Crystal, Space group, Functional, Result
Cs2PbF2Cl2, "I4/mmm, No. 139", SevenNet-l3i5 (machine-learned potential), conventional cell volume (Z = 2) 440.1 Å³
chromium gallium carbide, "P6_3/mmc, No. 194", r²SCAN+D3, conventional cell volume 93.44 Å³; number of formula units Z 2
CsFeO2, "Ima2, No. 46", HSE06, conventional cell volume (Z = 12) 899.5 Å³
Sc2CSe, "R3m, No. 160", r2SCAN, "conventional cell volume (hexagonal axes, 12 atoms) 254.8 Å³"
Sr4TiSnO8, C2/m, r2SCAN, conventional cell volume (Z = 2) 397.4 Å³
SrPbSn2O6, "P4/nbm, No. 125", MACE-MPA-0 (machine-learned potential), conventional cell volume 275.9 Å³; number of atoms in the cell 20
RbIn2TaCl8, "P2/m, No. 10", r²SCAN+rVV10, conventional cell volume (12 atoms) 365.5 Å³
KTeF5, I4mm, PBE0, conventional cell volume 380.1 Å³; number of atoms in the cell 14
Ca2OF2, "Cmmm, No. 65", PBEsol, conventional cell volume (10 atoms) 143.8 Å³
WGaSn, "P4/nmm, No. 129", r2SCAN, conventional cell volume (6 atoms) 108.1 Å³; volume per atom 18.01 Å³
La3Pd4Ga4, Immm, HSE06, conventional cell volume 474.7 Å³; number of atoms in the cell 22
Ru3Rh3Sn2B, "P-62m, No. 189", PBE, conventional cell volume (Z = 1) 132.0 Å³; volume per atom 14.67 Å³
Th(SO4)(SeO4), I-4m2, r2SCAN, conventional cell volume 306.7 Å³; number of formula units Z 2
TmPt4Ag, "F-43m, No. 216", r2SCAN, conventional cell volume 420.2 Å³; number of formula units Z 4
WMn11P23N, "P1, No. 1", r2SCAN, conventional cell volume (Z = 1) 487.4 Å³
SmMnGa, "Pnma, No. 62", r2SCAN, conventional cell volume 255.8 Å³; number of atoms in the cell 12